Computed values

Q: What does r²SCAN give for Ba3Pd2O7 (space group I4/mmm)?
A: The permittivity at 633 nm (ε1) is 1.4 and the permittivity at 633 nm (ε2) is 4.7.

Task: estimate the r²SCAN result for C49 HfGe2.
Answer: plasma energy (a) 4.4 eV, plasma energy (b) 2.5 eV and plasma energy (c) 4.5 eV

Q: What does r²SCAN give for V2FeSi (space group Ama2)?
A: The log moment slope with log volume is 4.24 and the hydrostatic bulk modulus is 177 GPa.

Task: estimate the r2SCAN+rVV10 result for tetragonal BaCu2O2 (001) on an orthorhombic Sb2S3 (100) substrate.
Answer: work of separation 0.714 J/m² and shortest distance across 2.06 Å

Task: estimate the r²SCAN result for Ti2Ir5Pt (space group Pbam).
Answer: states at Fermi level with spin-orbit coupling 0.52 per eV per atom and cohesive energy with spin-orbit coupling 6.61 eV/atom

Task: estimate the r²SCAN result for LaNi2Cu9 (space group I4_1/amd).
Answer: states at the Fermi level 0.48 per eV per atom

Q: What does DD-r2SCANH give for RbLiSnCl6 (space group P312) (biaxially strained by -0.8% in the (0001) plane)?
A: The computed band gap is 6.71 eV.

Q: What does r²SCAN give for Sr3LaRhO6 (space group R-3c) (at a temperature of 300 K)?
A: The lattice thermal conductivity within one 100 nm grain (a) is 2.3 W/(m K), the lattice thermal conductivity within one 100 nm grain (b) is 2.3 W/(m K) and the lattice thermal conductivity within one 100 nm grain (c) is 3.6 W/(m K).

Task: estimate the r2SCAN+rVV10 result for YBiS (space group P4/nmm).
Answer: width of hyperbolic range 1.54 eV and mean interband ε2 from 800 to 2500 nm 1.8

Task: estimate the r2SCAN+rVV10 result for Ca2SnBi (space group P4/mmm).
Answer: electrons per atom (filled shells, Sn 5s) 1.8, band centre from the Fermi level (filled shells, Sn 5s) -7.15 eV, electrons per atom (filled shells, Sn 5p) 3.5, band centre from the Fermi level (filled shells, Sn 5p) -1.98 eV, electrons per atom (filled shells, Bi 6s) 1.9 and band centre from the Fermi level (filled shells, Bi 6s) -11.20 eV

Q: What does r²SCAN give for WNiP (space group P-62m)?
A: The plasma energy is 2.9 eV, the root mean square Fermi speed is 0.21 ×10⁶ m/s, the coupling weighted logarithmic mean phonon energy is 19 meV, the coupling weighted root mean square phonon energy is 26 meV, the lambda times mean square phonon energy is 610 meV² and the phonon energy below which half of lambda lies is 17 meV.

Q: What does r²SCAN give for ScAg3Zn4 (space group P4/mmm)?
A: The interband ε2 (3 eV) is 18 and the interband ε2 (5 eV) is 5.4.

Task: estimate the r²SCAN result for Sc4RuIr3 (space group I4/mmm).
Answer: computed band gap with spin-orbit coupling 0.00 eV

Task: estimate the r²SCAN result for black sodalite (Na4Al3Si3O12) (at a temperature of 300 K).
Answer: median free path (heat carriers) 62 nm, median speed (heat carriers) 3.2 km/s and median lifetime (heat carriers) 14 ps

Task: estimate the r2SCAN with HSE06 band edges result for Cs vacancy in CsCa(N3)3·H2O (space group P-1) (in equilibrium with the phases into which the crystal would decompose) (remark: further charges may be stable).
Answer: formation energy with Fermi level at valence band top (charge 0) 3.35 eV and formation energy with Fermi level at valence band top (charge -1) 4.91 eV

Q: What does SCAN+rVV10 give for FeGe2F6 (space group P-1) (biaxially strained by -3% in the (001) plane)?
A: The computed band gap is 1.27 eV.

Q: What does r²SCAN give for FrAgGeF6 (space group P312)?
A: The electron mass (in the ab plane) is 0.56 m_e and the electron mass (along c) is 0.67 m_e.

Q: What does HSE give for Sr7Hf(BO3)6 (space group R-3)?
A: The computed band gap is 6.12 eV.

Q: What does r²SCAN give for Y3Au4Al4 (space group Immm)?
A: The permittivity at 633 nm (ε1) is 1.5 and the permittivity at 633 nm (ε2) is 17.

Q: What does HSE06 + spin-orbit coupling give for Ag2SiTe3 (space group Cmc2_1)?
A: The undoped Seebeck coefficient (600 K) is -65 μV/K and the undoped Seebeck coefficient (900 K) is 23 μV/K.

Task: estimate the r2SCAN+rVV10 and r2SCAN result for SrCaMgAs2 (space group Cmc21).
Answer: largest shear thickness coupling k2 13.2 %, largest clamped film e31f 1.08 C/m² and largest harvesting figure 7.2 GPa

Task: estimate the r²SCAN result for CdPtF6 (space group R-3).
Answer: mean phonon frequency (Cd) 129 cm-1, mean phonon frequency (Pt) 195 cm-1 and mean phonon frequency (F) 324 cm-1

Task: estimate the r²SCAN result for Ca4Ag3Au (space group P4/mmm).
Answer: plasma frequency 6.05 eV, rms Fermi velocity 6.77 ×10⁵ m/s, resistivity times mean free path 10.3 ×10⁻¹⁶ Ω m², lowest plasma frequency 5.98 eV, highest plasma frequency 6.20 eV and resistivity times mean free path along best axis 10.2 ×10⁻¹⁶ Ω m²

Task: estimate the DD-RSH-CAM with spin-orbit coupling result for γ-CuI (space group F-43m).
Answer: computed excess of the least direct gap over the band gap by DD-RSH-CAM 0.00 eV